Crystal; Space group; Method; D(E_F) [per eV per atom]
LaAu5; F-43m; DFT-r2SCAN; 0.51
CaYAuGa; P4mm, #99; DFT-r2SCAN; 0.46
Y4In3; R-3, #148; DFT-r2SCAN; 0.74
NaEuP2S6; P-1, #2; DFT-r2SCAN; 0.55
BaPtGe3; I4mm; DFT-r2SCAN; 0.31
MnPd6Ga2; C2/m, #12; DFT-r2SCAN; 0.45
Cu7Ag; Fmmm, #69; DFT-r2SCAN; 0.29
Y3PdCu3; Imm2; DFT-r2SCAN; 0.71